DFT results

At the HSE06, with the vacuum from r²SCAN+rVV10 level, the (10-10) surface of LiAsTeO6 (space group P321) shows an EA (HSE06, most stable surface) of 6.16 eV.